compound  space group  system  method  result  experiment
NbSeTe  P6₃mc, No. 186  nanosheet, 5 layers  rev-vdW-DF2  cleavage energy 0.4 J/m2  -
FeTa₂B₂  P4/mbm, No. 127  -  r²SCAN  density 12.96 g/cm³; energy above competing phases -10 meV/atom; cohesive energy 7.31 eV/atom; states at Fermi level 0.33 per eV per atom  -
TaAlO₄  Cmmm, No. 65  -  r²SCAN  density 7.29 g/cm³; energy above competing phases 57 meV/atom; cohesive energy 6.97 eV/atom  TaAlO4 (alumotantite, Pbcn): density = 7.47 g/cm³
Sc2TaNbAuAg  Cm  1 + 1 superlattice  GGA-PBE  density of states within about 0.4 eV of the Fermi level 0.750 states/eV per atom  -